{"compound": "Li-Mg-Ir-Ag compound LiMg2IrAg2", "space_group": "P-3m1, No. 164", "method": "DFT-r2SCAN", "volume [Å³ per atom]": 15.8}
{"compound": "copper germanium sulphide (Cu2GeS3)", "space_group": "Imm2, No. 44", "system": "biaxially strained by +3% in the (100) plane", "method": "PET-OMAD-S (machine-learned potential)", "volume [Å³ per atom]": 18.5}
{"compound": "AgCrO4", "space_group": "P21/c", "method": "DFT-r2SCAN", "volume [Å³ per atom]": 14.2}
{"compound": "AuAg4In", "space_group": "P3m1", "method": "PET-OMat-S (machine-learned potential)", "volume [Å³ per atom]": 18.9}
{"compound": "FrRbAg2Te2", "space_group": "P-3m1", "method": "rev-vdW-DF2", "volume [Å³ per atom]": 36.0}
{"compound": "RbAsF4", "space_group": "C2, No. 5", "method": "DFT-PBEsol", "volume [Å³ per atom]": 18.9}
{"compound": "Pd5SnSe2 (palladium tin selenide)", "space_group": "I4/mmm, No. 139", "system": "biaxially strained by -1.5% in the (001) plane", "method": "rVV10", "volume [Å³ per atom]": 18.8}
{"compound": "Mg2CaSbN", "space_group": "P4/mmm, No. 123", "method": "DFT-r2SCAN", "volume [Å³ per atom]": 18.6}
{"compound": "Am2Al2SiO7", "space_group": "P2_1, No. 4", "method": "DFT-r2SCAN", "volume [Å³ per atom]": 13.6}
{"compound": "Fe0.5Co0.5Al", "space_group": "Pm-3m, No. 221", "system": "randomly substituted solid solution", "method": "DFT-r2SCAN", "volume [Å³ per atom]": 11.7}
{"compound": "Pb2Si5C4Ge3", "space_group": "R3m, No. 160", "system": "at p = 1 GPa", "method": "DFT-r2SCAN", "volume [Å³ per atom]": 17.0}
{"compound": "Zr-In compound Zr5In3", "space_group": "Cmmm, No. 65", "method": "optPBE-vdW", "volume [Å³ per atom]": 22.6}